Calculated properties

Formula & Space group & System & Method & Remark & Result \\
\hline
AgBaF6 & P-1 & point defect V_Ba^{0}, Ba-rich limit & DFT (r2SCAN) & - & formation energy of the unrelaxed defect 14.39 eV; ΔM_net 0.0 μ_B \\
Sn2ZnMgAs4 & I-4 & point defect Li_Zn, under the most favorable growth conditions for the defect & r²SCAN+rVV10 with HSE06 band edges & - & formation energy (EF = Eg/2) 0.43 eV \\
ZrNb2C3 & Immm & - & revTPSS & - & ρ 7.42 g/cm3; total density of states (TDOS) at EF 0.32 per eV per atom \\
Nb2Zr2C3 & C2/m & - & DFT (r2SCAN) & - & ρ 6.95 g/cm3; ΔE vs. competing phases -7 meV atom⁻¹; cohesion energy 7.56 eV per atom; total density of states (TDOS) at EF 0.30 per eV per atom \\
PtNi & Pmmm & - & DFT (r2SCAN) & - & ρλ product along the least favorable axis 8.74 ×10⁻¹⁶ Ω m²; transport spin polarization Pt 29 % \\
Co2Hf2Si & Cmmm & - & r²SCAN + spin-orbit coupling & - & magnetocrystalline anisotropy energy per unit volume 1.02 MJ/m³; magnetic anisotropy energy (MAE) 0.25 meV per magnetic atom \\
CdPb4S3Se2 & I4/mmm & - & DFT (PBEsol) & without LO-TO splitting & highest optical phonon frequency at Γ 267 1/cm \\
NiSr2BaS2O2 & P1 & - & vdW-DF-cx & doubtful: it includes the strain energy of another functional's geometry & enthalpy of mixing ΔH_mix from the C2/c end members BaSr2NiO4 and BaSr2NiS4 93.44 meV atom⁻¹ \\
Zn5Au5Ca2 & Pmmm & - & DFT (r2SCAN) & - & second-order elastic constant C11 178 GPa; second-order elastic constant C12 73.4 GPa; second-order elastic constant C13 79.0 GPa; second-order elastic constant C22 128 GPa; second-order elastic constant C23 60.5 GPa; second-order elastic constant C33 127 GPa \\
TlBr3 & R-3 & - & r²SCAN+rVV10 shifted to the HSE06 gap & - & n⊥c (λ = 589 nm) 2.46; n (E ∥ c, λ = 589 nm) 2.50 \\
GaInB4N6 & Cm & - & DFT (PBEsol) & doubtful & direction-averaged optical dielectric constant 5.929; polarization-averaged long-wavelength refractive index 2.435 \\
MnCu2SiS4 & Pmn21 & - & DFT (r2SCAN) & - & cV(298 K) 0.518 kJ/(kg K) \\
Al2Ni3La & P6/mmm & - & DFT (r2SCAN) & - & second-order elastic constant C11 186 GPa; second-order elastic constant C12 73.5 GPa; second-order elastic constant C13 88.3 GPa; second-order elastic constant C33 223 GPa; second-order elastic constant C44 68.4 GPa \\
Cu2AlBS4 & I-4 & Al vacancy & hybrid DFT (HSE06) & - & E(0/−) - E_VBM 0.77 eV; E_CBM - E(0/−) 2.23 eV; E(−/2−) - E_VBM 1.00 eV; E_CBM - E(−/2−) 2.00 eV; E(2−/3−) - E_VBM 1.67 eV; E_CBM - E(2−/3−) 1.33 eV \\
Ta3Cr2O12 & P2/c & - & DFT (r2SCAN) & - & atomic volume 16 Å³/atom \\
YAuZn3 & Cmcm & - & DFT (r2SCAN) & - & mean Bader atomic volume of yttrium 16.2 Å3; mean Bader atomic volume of gold 26.6 Å3; mean Bader atomic volume of zinc 16.6 Å3 \\